Calculations on orthorhombic Cu4 Ni5 Pd3 Sn4 in No. 47 with LDA (remark: doubtful: it includes the strain energy of another functional's geometry) yield an energy of mixing from Pd2CuSn and Ni2CuSn in the Pmmm structure of 27.24 meV/atom.